DFT results

crystal, space group, theory, remark, result
tetragonal Fe₂AlS₂, I4/mmm, PBEsol, -, volume of the unit cell (Z = 2) 151.6 Å³; volume per atom 15.16 Å³
cubic La₂VMnS₆, Fm3̄m, MACE-MPA-0 (machine-learned potential), not the ground state, cell volume V 830.0 Å³; number of atoms in the cell 40; volume per atom 20.75 Å³
orthorhombic TlFeZrF₇, Cmcm, PBE+U, -, volume of the unit cell 621.6 Å³; number of formula units Z 4; volume per atom 15.54 Å³
trigonal Hf₂Ni₃Si₄, P3̄m1, PBEsol, -, cell volume V 134.8 Å³; number of formula units Z 1
matlockite-type BaFI, P4/nmm, r2SCAN, -, unit cell volume (Z = 2) 175.4 Å³
trigonal LiCrAsCl, P3m1, PBE, -, unit-cell volume 72.29 Å³; number of atoms in the cell 4
CsSnF2Br, Cm, PBEsol+D3(BJ), -, unit cell volume 270.6 Å³; number of formula units Z 2
orthorhombic SrFe₂Ga₅, Immm, PET-OMat-S (machine-learned potential), -, unit cell volume (Z = 2) 291.0 Å³; volume per atom 18.19 Å³
rhombohedral Y₂FeAl₃, R3̄m, r2SCAN, -, "conventional cell volume (hexagonal axes, Z = 3) 349.9 Å³"
rhombohedral AgInSe₂, R3m, PBEsol, -, "volume of the unit cell (hexagonal axes, Z = 3) 329.7 Å³"
tetragonal Y₄InS₃, I4/mmm, r2SCAN, -, volume of the unit cell 375.6 Å³; number of atoms in the cell 16
W2NiP4, R-3m, r2SCAN, -, "cell volume V (hexagonal axes, 21 atoms) 311.8 Å³"
Nd3Mn9Si2Sb3, P-62m, PBE, -, unit-cell volume 299.2 Å³; number of atoms in the cell 17
rhombohedral Rb₇InBr₄F₄, R3m, r2SCAN, -, "volume of the unit cell (hexagonal axes, 48 atoms) 1464 Å³"
trigonal ZrW₂CrMo₂N₆, P312, PBEsol, -, cell volume V (Z = 1) 119.2 Å³
rhombohedral GaAlAsP, R3m, r2SCAN+rVV10, -, unit cell volume (hexagonal axes) 257.0 Å³; number of formula units Z 3; volume per atom 21.42 Å³
orthorhombic Mn₃Re₃Cd₂Ge₄, Cmmm, HSE06, -, volume of the unit cell 431.1 Å³; number of formula units Z 2
orthorhombic SnMo₃S₈, Imm2, GFN1-xTB (tight binding), doubtful: it relaxed to a cell whose proportions differ from the given one's by over 8%, conventional cell volume (Z = 2) 433.9 Å³
CdSe, Fm-3m, AM05, -, cell volume V (Z = 4) 180.0 Å³
tetragonal BaSrCa₄La₂Ni₂, I4/mmm, HSE06, -, unit cell volume (20 atoms) 746.4 Å³
HfPdNiAl, F-43m, SCAN, -, volume of the conventional unit cell (16 atoms) 237.9 Å³
cubic Y₃ZrN₄, Pm3̄m, r2SCAN, -, volume of the conventional unit cell 110.9 Å³; number of formula units Z 1
monoclinic CsMgAl₂F₉, C2/c, r2SCAN, -, conventional cell volume (Z = 4) 657.3 Å³
Be2Ge, Fm-3m, PBEsol, -, unit cell volume 151.6 Å³; number of atoms in the cell 12; volume per atom 12.64 Å³
rhombohedral KPrTe₂, R3̄m, r2SCAN+rVV10, -, "volume of the conventional unit cell (hexagonal axes, 12 atoms) 449.0 Å³; volume per atom 37.42 Å³"
hexagonal MoAl₅, P6̄2m, optB88-vdW, -, volume of the unit cell 94.75 Å³; number of atoms in the cell 6
monoclinic Te₂P₂O₉, Cc, PBEsol, -, volume of the conventional unit cell 687.6 Å³; number of formula units Z 4; volume per atom 13.22 Å³
trigonal GeIn₄STe₆, P3̄m1, rev-vdW-DF2, -, unit cell volume (12 atoms) 351.3 Å³; volume per atom 29.28 Å³
monoclinic V₃CrAl, C2/m, r2SCAN, -, unit cell volume (Z = 4) 274.4 Å³
trigonal Zr₃CN₂, P3̄m1, r2SCAN, -, cell volume V 74.46 Å³; number of formula units Z 1
trigonal Ca₂CN₂F₂, P3̄m1, B1WC, -, unit cell volume (Z = 1) 97.45 Å³; volume per atom 13.92 Å³
double perovskite Ca₂AlTaO₆, -, PBE+D3, -, unit cell volume 222.4 Å³; number of atoms in the cell 20